Calculated properties

With PBEsol+SOC, we obtain for hexagonal gadolinium titanium oxide GdTiO3 (P6_3/mmc, #194) (remark: another spin order may be lower) a total spin moment of 6.74 μB per formula unit.

Calculations on hexagonal scandium cobalt iridium boride Sc2Co3Ir3B4 (P6/mmm, #191) with mBEEF (remark: another spin order may be lower) yield a total spin moment of 1.53 μB per formula unit.

Calculations on monoclinic Rh4Ir2In3SbS4 (P2, #3) with HSE06 hybrid DFT yield a total spin moment of 0.00 μB per formula unit.

Calculations on orthorhombic BeHF (Cmcm, #63) with r2SCAN+rVV10 yield a total spin moment of 0.00 μB per formula unit.

Calculations on Ba3Ga3Ge2TaO14 (P321) with r2SCAN meta-GGA yield a total spin moment of 0.00 μB per formula unit.

With r2SCAN+rVV10, we obtain for triclinic C14H18CuN4O14 (P-1, #2) a total spin moment of 1.00 μB per formula unit.

Calculations on K4Ge3Te6 (C2) with r2SCAN meta-GGA yield a total spin moment of 0.00 μB per formula unit.

Calculations on Bi3PtGe6O18 (P1) with r2SCAN meta-GGA (remark: the magnetic order is undecided) yield a total spin moment of 1.00 μB per formula unit.

With r2SCAN meta-GGA, we obtain for tetragonal sodium silver aluminum fluoride NaAgAlF6 (P4_2nm, #102) a total spin moment of 0.00 μB per formula unit.

With DFT (PBEsol), we obtain for orthorhombic Nd-Ni-Sn compound Nd2NiSn (Cmcm, #63) (remark: 4f moments left out) a total spin moment of 0.00 μB per formula unit.

With r2SCAN meta-GGA, we obtain for V2NiCu (P2/m) a total spin moment of 0.05 μB per formula unit.

Calculations on trigonal TiMoCN (P-3m1, #164) with r2SCAN-L (remark: another spin order may be lower) yield a total spin moment of 0.91 μB per formula unit.

Calculations on trigonal sodium iridium platinum phosphide NaIrPtP2 (P3_121, #152) with DFT (PBE) yield a total spin moment of 0.00 μB per formula unit.

Calculations on tetragonal TbSF (P4/nmm, #129) with PBEsol+U (remark: other calculations of this phase find no net moment) yield a total spin moment of 6.0 μB per formula unit.

With r2SCAN meta-GGA, we obtain for orthorhombic barium tungsten oxide Ba2WO5 (Pnma, #62) a total spin moment of 0.00 μB per formula unit.

With r2SCAN meta-GGA, we obtain for Y2SnSe (R-3m) a total spin moment of 0.00 μB per formula unit.